{"compound": "BaCu2SiTe4", "space_group": "#23", "method": "r2SCAN+SOC", "remark": "The undoped crystal's own electrons and holes change the coefficient by 10 μV/K or more up to 10¹⁹ per cm³ at 300 K, up to 10¹⁹ at 600 K and up to 10²⁰ at 900 K, and the second set's often at heavier doping and lower temperature too. Those values, of which some even have their sign reversed, hang on the gap, and on giving electrons and holes the same relaxation time. r2SCAN usually makes a gap too narrow. HSE06 gives these bands a gap of 0.59 eV", "σ/τ (undoped, 300 K) [×10¹⁸ per Ω m s]": 0.16, "σ/τ (undoped, 600 K) [×10¹⁸ per Ω m s]": 0.96, "σ/τ (undoped, 900 K) [×10¹⁸ per Ω m s]": 2.2}
{"compound": "NaAsS2", "space_group": "#14", "method": "r2SCAN+SOC", "σ/τ (undoped, 900 K) [×10¹⁸ per Ω m s]": 0.00083}